DFT results

| Compound | Symmetry | Functional | Remark | Result |
|---|---|---|---|---|
| VMoCo2Si2 | #115 | PBE | - | conventional cell volume (Z = 1) 82.42 Å³ |
| ScZnAlO4 | #74 | r2SCAN+D3(BJ) | - | conventional cell volume (Z = 4) 294.9 Å³; volume per atom 10.53 Å³ |
| SrMg2Au2In2 | R-3m | r2SCAN | - | conventional cell volume (hexagonal axes) 511.0 Å³; number of formula units Z 3 |
| Nd2InNO3 | #107 | PBEsol | - | conventional cell volume (Z = 2) 203.8 Å³; volume per atom 14.56 Å³ |
| Pb4AsI5 | #12 | HSE06 | - | conventional cell volume 814.8 Å³; number of atoms in the cell 20; volume per atom 40.74 Å³ |
| MnCo2Pb | #225 | PET-OMat-S (machine-learned potential) | - | conventional cell volume (16 atoms) 226.3 Å³; volume per atom 14.14 Å³ |
| RhIr | #164 | vdW-DF3-opt1 | - | conventional cell volume (4 atoms) 55.95 Å³ |
| Co2PtTiAl4 | #38 | SevenNet-0 (machine-learned potential) | doubtful: it relaxed to a cell whose proportions differ from the given one's by over 8% | conventional cell volume (Z = 2) 217.6 Å³ |
| In31TaS32 | Cm | r2SCAN | - | conventional cell volume 3095 Å³; number of atoms in the cell 128; volume per atom 24.18 Å³ |
| CuPt-type InGaP2 | - | PBEsol | - | conventional cell volume (hexagonal axes) 272.5 Å³; number of formula units Z 3 |
| HfZr3S2Se4Te2 | #8 | rVV10 | - | conventional cell volume 650.2 Å³; number of formula units Z 2 |
| alpha-cristobalite-like CO2 | - | LDA | - | conventional cell volume (Z = 4) 87.19 Å³ |
| zinc-blende GaSb | F-43m | PBE | - | conventional cell volume 240.2 Å³; number of atoms in the cell 8 |
| NiO(OH) | #8 | r2SCAN+U | - | conventional cell volume 65.68 Å³; number of formula units Z 2 |
| Ba2CPNBr2 | #8 | r2SCAN | - | conventional cell volume (Z = 2) 429.2 Å³; volume per atom 30.66 Å³ |
| Ti5Cd | #10 | OFR2 | - | conventional cell volume 103.9 Å³; number of atoms in the cell 6 |
| ZrTi2Si | #63 | r2SCAN | - | conventional cell volume 282.4 Å³; number of formula units Z 4 |
| RuNiSi2 | #123 | r2SCAN | - | conventional cell volume 46.76 Å³; number of atoms in the cell 4; volume per atom 11.69 Å³ |
| La12In3Ga | #123 | r2SCAN | - | conventional cell volume 513.1 Å³; number of formula units Z 1 |
| CdHgTe2 | Pmn21 | r2SCAN | - | conventional cell volume (8 atoms) 283.0 Å³ |
| Sr2TiSnO6 | #87 | PBEsol | - | conventional cell volume (20 atoms) 249.6 Å³ |
| antifluorite Li2Te | #225 | WC | - | conventional cell volume 270.0 Å³; number of atoms in the cell 12 |
| CrB-type TaB | - | PBEsol | - | conventional cell volume (8 atoms) 88.80 Å³; volume per atom 11.10 Å³ |
| Na3LiO4 | #8 | PBEsol | - | conventional cell volume 206.4 Å³; number of formula units Z 2 |
| Ga5N3Sb2 | #160 | PET-OMat-S (machine-learned potential) | - | conventional cell volume (hexagonal axes) 526.2 Å³; number of atoms in the cell 30 |
| CuFeF6 | #148 | HSE06 | - | conventional cell volume (hexagonal axes, Z = 3) 302.9 Å³ |
| BaMn2Sb2 | #139 | r2SCAN | - | conventional cell volume 281.7 Å³; number of atoms in the cell 10 |
| WS3 | #129 | PBEsol | - | conventional cell volume 231.9 Å³; number of atoms in the cell 8 |
| InGaAlN3 | #156 | PBEsol | - | conventional cell volume 74.32 Å³; number of formula units Z 1 |
| BiSb5O8S | #1 | optPBE-vdW | - | conventional cell volume 275.6 Å³; number of formula units Z 1 |
| dhcp Al | - | PBEsol | - | conventional cell volume 65.01 Å³; number of atoms in the cell 4 |
| Pb2ZrTiO4S2 | I4mm | MACE-MPA-0 (machine-learned potential) | - | conventional cell volume 369.1 Å³; number of atoms in the cell 20; volume per atom 18.45 Å³ |